We ran PBEsol on ZnBa2O3 (space group Pnma, No. 62) and found that its softest optical mode frequency at q = 0 (negative if unstable) is 50.40 cm^-1, its mean clamped-ion dielectric constant is 4.552 and its long-wavelength refractive index n_∞ averaged over polarisation directions is 2.134.
When Bi2FeBa3O9 (space group P-3m1, No. 164) (shear strain of +2.25% between the [11-20] and [1-100] directions) is calculated with r²SCAN, the softest optical mode frequency at q = 0 (negative if unstable) is 72.60 cm^-1.
When ZrCdCs2O4 (space group I-4, No. 82) is calculated with LDA, the softest optical mode frequency at q = 0 (negative if unstable) is 59.62 cm^-1.
We ran MACE-MPA-0 (machine-learned potential) on ordered CuGa0.5Al0.5Te2 (space group I-4, No. 82) and found that its softest optical mode frequency at q = 0 (negative if unstable) is 59.58 cm^-1.
When InPO4 (space group I-4, No. 82) is calculated with WC, the softest optical mode frequency at q = 0 (negative if unstable) is 99.56 cm^-1.
When AlNiCo2 (space group P4/mmm, No. 123) (-2% uniaxial strain parallel to [110]) is calculated with PBEsol, the softest optical mode frequency at q = 0 (negative if unstable) is 190.7 cm^-1.
When Zn3PbSe2STe (space group Cm, No. 8) is calculated with PBEsol, the softest optical mode frequency at q = 0 (negative if unstable) is 52.30 cm^-1, the mean clamped-ion dielectric constant is 9.434 and the long-wavelength refractive index n_∞ averaged over polarisation directions is 3.071.
When CoRhFeSi (space group F-43m, No. 216) (+2% strain along the [001] axis, no transverse cell relaxation) is calculated with PBEsol, the softest optical mode frequency at q = 0 (negative if unstable) is 110.7 cm^-1.